At the r²SCANh level, C15 ScCo2 shows a spin moment of Sc of 0.40 μB and a spin moment of Co of 1.86 μB.